compound; space group; functional; result
Ba2La2AsP; Imma, #74; HSE06; "unit cell volume 788.9 Å³; number of formula units Z 4"
ordered LiBr0.25Cl0.75; Pm-3m, #221; PBE; cell volume V (8 atoms) 145.4 Å³
Al3P2As; P3m1, #156; LDA; "unit cell volume 125.0 Å³; number of atoms in the cell 6"
GdFe3(BO3)4; P3121; r2SCAN+U; "unit cell volume 601.8 Å³; number of formula units Z 3"